Simulation summary

When A-site-ordered perovskite SrCu3Sn4O12 is calculated with r2SCAN+U+rVV10, the magnetic moment per formula unit is 3.0 μB.
When Mn7PoO12 (Pmm2) is calculated with r2SCAN, the magnetic moment per formula unit is 29.0 μB.
When the yttrium cobalt arsenide Y2Co12As7 (P-6) is calculated with r2SCAN, the magnetic moment per formula unit is 9.65 μB.
When the palladium arsenide PdAs3 (Im-3) is calculated with r2SCAN, the magnetic moment per formula unit is 0.00 μB.